In2AgAu3Sn3 in P3m1, +4.5% shear strain between [11-20] and [0001] by PBEsol (remark: doubtful) => DOS within ~0.2 eV of E$_{F}$ 0.308 states/eV per atom
Hf$_{3}$ZrC in Pm$\bar{3}$m, no. 221 by PBEsol (remark: doubtful) => DOS within ~0.2 eV of E$_{F}$ 1.233 states/eV per atom
TiAl$_{12}$ (001) in Im$\bar{3}$, no. 204, 11.4 Å thick by PBEsol => DOS within ~0.2 eV of E$_{F}$ 0.512 states/eV per atom
WTi$_{2}$Si$_{6}$ in C222, no. 21, lattice parameters set to WMo$_{2}$Si$_{6}$ values by mBEEF => DOS within ~0.2 eV of E$_{F}$ 0.270 states/eV per atom
MnFe$_{3}$PtNi$_{3}$ in P$\bar{4}$m2, no. 115 by r2SCAN => DOS within ~0.2 eV of E$_{F}$ 0.606 states/eV per atom, near-E$_{F}$ spin polarization 27.96 %, max. atomic spin moment m$_{s}$ 3.646 Bohr magnetons
BaYFeNiO$_{5}$ in P4mm, no. 99 by PBEsol (remark: doubtful) => DOS within ~0.2 eV of E$_{F}$ 0.496 states/eV per atom, near-E$_{F}$ spin polarization -31.97 %, max. atomic spin moment m$_{s}$ 3.115 Bohr magnetons
Ba$_{2}$Rh$_{2}$Zn in R$\bar{3}$m, no. 166 by r2SCAN => DOS within ~0.2 eV of E$_{F}$ 0.679 states/eV per atom
In4PSb3 in R3m, -4.5% biaxial strain in the (0001) plane, other dimensions held by r2SCAN => DOS within ~0.2 eV of E$_{F}$ 0.029 states/eV per atom, E$_{strain}$ 52.67 meV atom⁻¹, mean in-plane stress (negative in compression) -6.317 GPa
CaGe in Cmcm, no. 63, (001) biaxial strain, ε$_{∥}$ = +3%, ε$_{⊥}$ = 0 by r2SCAN => DOS within ~0.2 eV of E$_{F}$ 0.376 states/eV per atom, E$_{strain}$ 16.00 meV atom⁻¹, mean in-plane stress (negative in compression) 3.233 GPa
SrMg$_{2}$Ni in Cmcm, no. 63 by r2SCAN (remark: doubtful: the k-mesh, or the interpolation on it, may be too coarse) => DOS within ~0.2 eV of E$_{F}$ 0.681 states/eV per atom
ZrNi$_{2}$Zn$_{3}$ in P6/mmm, no. 191 by SCAN (remark: doubtful: the average over energy may be far from the value at the Fermi level itself, and can even change the other way) => DOS within ~0.2 eV of E$_{F}$ 0.652 states/eV per atom
Al$_{2}$Cu$_{3}$ in R$\bar{3}$m, no. 166 by r2SCAN+rVV10 => DOS within ~0.2 eV of E$_{F}$ 0.230 states/eV per atom